Computed values

Hf2 Ir1 Nb1 O8 in No. 35 was studied in PET-OMat-S (machine-learned potential), where its unit cell volume (Z = 2) equals 293.8 Å³. Within HSE06+D3, Al6 S3 Se2 Te1 in No. 156 is found to have a cell volume (12 atoms) of 295.8 Å³. Mg1 Pd1 Si2 Y1 in No. 22 was studied in HISS, where its unit-cell volume equals 353.9 Å³, its number of formula units Z equals 4 and its volume per atom equals 17.70 Å³. Within r²SCAN+rVV10, Br7 Cs2 Cu2 K1 in No. 139 is found to have a cell volume (Z = 2) of 724.8 Å³. Within r2SCAN meta-GGA, Co2 Ga1 Mn5 in No. 31 is found to have a unit cell volume (Z = 2) of 208.6 Å³. Within r2SCAN meta-GGA, H5 N2 Na1 in No. 31 is found to have a unit cell volume of 144.3 Å³ and a number of formula units Z of 2. Within r2SCAN meta-GGA, N1 Sc2 Sn1 Zr1 in No. 123 is found to have a unit cell volume of 88.95 Å³, a number of formula units Z of 1 and a volume per atom of 17.79 Å³. Al1 Cu4 Mo1 in No. 65 was studied in r2SCAN meta-GGA, where its volume of the unit cell (12 atoms) equals 152.5 Å³. Within GGA-PBE, Co4 Ni1 O8 Pd1 Pt2 in No. 12 is found to have a unit cell volume (Z = 2) of 330.5 Å³ and a volume per atom of 10.33 Å³. Au3InBiSb in P21/m was studied in r2SCAN meta-GGA, where its unit cell volume equals 291.1 Å³ and its number of atoms in the cell equals 12. K2 S2 Sb1 Sc1 Te2 in No. 10 was studied in optB86b-vdW, where its unit cell volume equals 235.4 Å³, its number of atoms in the cell equals 8 and its volume per atom equals 29.42 Å³. Fe1 P1 Sb1 Sc3 Y3 in No. 6 was studied in PET-OMat-S (machine-learned potential), where its cell volume (9 atoms) equals 205.0 Å³. Within DFT-LDA, Cd1 O3 Pb1 in No. 148 is found to have a volume of the unit cell (hexagonal axes, Z = 6) of 409.1 Å³ and a volume per atom of 13.64 Å³. C4 F6 Hg1 in No. 2 was studied in HSE06+D3, where its unit cell volume equals 164.7 Å³ and its number of atoms in the cell equals 11. Within r2SCAN meta-GGA, monoclinic Ga2O3 is found to have a cell volume (Z = 4) of 211.2 Å³. B1 Fe1 Mo1 in No. 69 was studied in PET-OMat-S (machine-learned potential), where its conventional cell volume equals 259.7 Å³ and its number of formula units Z equals 8.